{"formula": "Pm-3m RbHgF3(110) on I-42d CuInSe2(110)", "xc": "r2SCAN+rVV10", "ideal work of separation [J/m2]": 0.898, "shortest interatomic distance across the interface [Å]": 2.05, "interface dipole [eV]": 0.294}
{"formula": "LiGaGe-type LiZnSb", "xc": "r²SCAN", "decomposition energy for release of solid Sb [eV per Sb atom]": 0.54}
{"formula": "Ag2B2Se3S", "sg": "C2", "xc": "r²SCAN", "energy above the convex hull [meV/atom]": 64, "cohesion energy [eV per atom]": 3.76, "volumetric mass density [g cm⁻³]": 5.75}
{"formula": "Cr2ReO6", "sg": "P42/mnm", "xc": "r2SCAN with spin–orbit coupling", "orbital moment of Cr for c-axis magnetisation [μ_B]": -0.041, "orbital moment of Re for c-axis magnetisation [μ_B]": -0.121, "m_orb(Cr) for M ∥ a [μ_B]": -0.036, "m_orb(Re) for M ∥ a [μ_B]": -0.126}
{"formula": "MoCr2Si6", "sg": "C222", "xc": "r²SCAN", "elastic stiffness constant C44 [GPa]": 157, "elastic stiffness constant C55 [GPa]": 164, "elastic stiffness constant C66 [GPa]": 180}
{"formula": "RbCeSe4", "sg": "P4/nbm", "xc": "r2SCAN+rVV10 shifted to the HSE06 gap", "calculated offset of the absorption onset above the band gap [eV]": 0.66, "threshold energy for direct absorption of 10 per micrometer [eV]": 2.25, "direct contribution to the absorption coefficient at 589 nm [per μm]": 0.00, "photovoltaic efficiency limit of a 0.5 μm film from direct optical transitions [%]": 11.2}
{"formula": "Pd4Te", "sg": "Fdd2", "case": "(010) surface plane, slab thickness = 6.6 Å", "xc": "TM", "remark": "doubtful: it includes the strain energy of another functional's geometry", "specific surface energy [J/m2]": 1.5}
{"formula": "KNaBa2(BO3)2", "sg": "C2/m", "xc": "r²SCAN", "average QTAIM atomic volume of K [Å^3]": 17.1, "average QTAIM atomic volume of Na [Å^3]": 8.2, "average QTAIM atomic volume of Ba [Å^3]": 23.8, "average QTAIM atomic volume of B [Å^3]": 1.8, "average QTAIM atomic volume of O [Å^3]": 16.3}
{"formula": "BaCr2PaO8", "sg": "P-1", "xc": "r2SCAN+U", "mean-field estimate of the ordering temperature [K]": 27, "paramagnetic Curie–Weiss temperature [K]": 25, "magnon bandwidth W [meV]": 21}
{"formula": "Ba2Mg4AuGe3", "sg": "P-4m2", "xc": "r²SCAN", "mean interband ε″ (800–2500 nm)": 20}
{"formula": "Mg(0001) on NiSb2(110)", "xc": "r2SCAN+rVV10", "ideal work of separation [J/m2]": 1.71, "shortest interatomic distance across the interface [Å]": 2.64, "work function difference (Mg minus NiSb2) [eV]": -0.884}
{"formula": "layered hexagonal MgMoN2", "case": "(10-10) biaxial strain, ε = +1.5%", "xc": "vdW-DF3-opt1", "softest optical mode frequency at q = 0 (negative if unstable) [cm⁻¹]": 113.3}